LiTlPuCl5 (space group C2/c) by r2SCAN+rVV10 => convex hull distance ΔE_hull 76 meV per atom, cohesion energy 3.82 eV atom⁻¹, crystallographic density D_x 4.48 g/cm3, formation enthalpy with spin-orbit coupling -1.999 eV atom⁻¹
CaV4O4(PO4)4 (space group P-1) by r2SCAN+U => convex hull distance ΔE_hull 115 meV per atom, crystallographic density D_x 3.37 g/cm3
thorium(IV) selenide (ThSe₂) (space group Pnma) by r2SCAN+rVV10 => convex hull distance ΔE_hull 0.0 meV per atom, cohesion energy 5.96 eV atom⁻¹, crystallographic density D_x 8.48 g/cm3, formation enthalpy with spin-orbit coupling -2.032 eV atom⁻¹ [measured: density = 8.5 g/cm³ (orthorhombic, 298 K)]
Rb(O₂)₄F₆ (space group P1̄) by r2SCAN+rVV10 => convex hull distance ΔE_hull 22 meV per atom, cohesion energy 2.41 eV atom⁻¹, crystallographic density D_x 2.56 g/cm3
C₈H₈BrN₃O₂S (space group P1̄) by r2SCAN+rVV10 => convex hull distance ΔE_hull 258 meV per atom, cohesion energy 4.77 eV atom⁻¹, crystallographic density D_x 1.91 g/cm3
C₄H₄Br₄O₄Pb₃ (space group Pbcn) by r2SCAN+rVV10 => convex hull distance ΔE_hull 74 meV per atom, cohesion energy 4.40 eV atom⁻¹, crystallographic density D_x 5.50 g/cm3, formation enthalpy with spin-orbit coupling -0.836 eV atom⁻¹
SrHgAl₂Br₈ (space group R3̄) by r2SCAN+rVV10 => convex hull distance ΔE_hull 66 meV per atom, cohesion energy 3.23 eV atom⁻¹, crystallographic density D_x 4.12 g/cm3, formation enthalpy with spin-orbit coupling -1.383 eV atom⁻¹
C₄H₆I₂S₃ (space group P2₁/c) by r2SCAN+rVV10 => convex hull distance ΔE_hull 80 meV per atom, cohesion energy 3.85 eV atom⁻¹, crystallographic density D_x 2.77 g/cm3, formation enthalpy with spin-orbit coupling -0.047 eV atom⁻¹
Na₂Bi₂PaSe₆ (space group C2/m) by r2SCAN+rVV10 => convex hull distance ΔE_hull 16 meV per atom, cohesion energy 3.82 eV atom⁻¹, crystallographic density D_x 6.18 g/cm3, formation enthalpy with spin-orbit coupling -0.998 eV atom⁻¹
ordered Ga₀.₂₅Al₀.₇₅N (space group Pmn2₁) by r²SCAN => convex hull distance ΔE_hull 2 meV per atom, cohesion energy 5.48 eV atom⁻¹, crystallographic density D_x 4.03 g/cm3
LiInUCl6 (space group P-31c) by r2SCAN+U => convex hull distance ΔE_hull 61 meV per atom, crystallographic density D_x 3.45 g/cm3
Sr2BiGaSe5 (space group Cmc21) by r2SCAN+rVV10 => convex hull distance ΔE_hull 1 meV per atom, cohesion energy 3.95 eV atom⁻¹, crystallographic density D_x 5.75 g/cm3, formation enthalpy with spin-orbit coupling -1.367 eV atom⁻¹